Simulation summary

MgHf₂Ta₂C₂ (R-3m, No. 166); r²SCAN (remark: the magnetic order is undecided); highest magnetic moment on any atom: 0.13 μ_B; magnetization: 0.02 T; magnitude of the spin polarization at the Fermi level: 34 %; magnetic energy difference ΔE = E_other − EFM (lowest-energy other order): 2 meV per magnetic atom
CuAu-ordered copper indium sulfide (P-4m2, No. 115); HSEsol; calculated smallest valence-to-conduction band gap at the same k-point: 1.181 eV; hole effective mass (harmonic mean over directions): 0.351 m_0 [experimental value: CuInS2 (roquesite, I-42d): hole mass = 1.3 m_e (Hall effect); CuInS2 (tetragonal, I-42d): band gap = 1.5 eV (direct)]